Calculated properties

crystal & space group & functional & result \\
\hline
Ag$_3$Te$_2$Cl$_2$ & C2/m & r2SCAN+rVV10 & unscreened plasma energy of the conduction electrons 2.31 eV; smallest principal Drude plasma energy ħω_p 1.21 eV; first (lowest) plasmon energy 15.15 eV; absorptance averaged over the solar spectrum in the opaque limit 72 %; light transmittance τ$_v$ of a 10 nm layer 73 %; hyperbolic window width 0.76 eV \\
AgMgLa$_4$ & P4/mmm & r²SCAN & unscreened plasma energy of the conduction electrons 3.45 eV; smallest principal Drude plasma energy ħω_p 2.89 eV; first (lowest) plasmon energy 10.45 eV; plasmonic FOM (−Re ε/Im ε) at 633 nm 0.45; absorptance averaged over the solar spectrum in the opaque limit 36 %; light transmittance τ$_v$ of a 10 nm layer 25 % \\
PdNiTe$_6$ & R$\bar{3}$ & r2SCAN+rVV10 & unscreened plasma energy of the conduction electrons 4.20 eV; smallest principal Drude plasma energy ħω_p 3.76 eV; first (lowest) plasmon energy 17.52 eV; plasmonic FOM (−Re ε/Im ε) at 633 nm 0.57; absorptance averaged over the solar spectrum in the opaque limit 27 %; light transmittance τ$_v$ of a 10 nm layer 16 % \\
CaMg11Pd & C2/m & r²SCAN & unscreened plasma energy of the conduction electrons 5.17 eV; smallest principal Drude plasma energy ħω_p 5.01 eV; first (lowest) plasmon energy 10.86 eV; plasmonic FOM (−Re ε/Im ε) at 633 nm 1.4; absorptance averaged over the solar spectrum in the opaque limit 19 %; light transmittance τ$_v$ of a 10 nm layer 27 % \\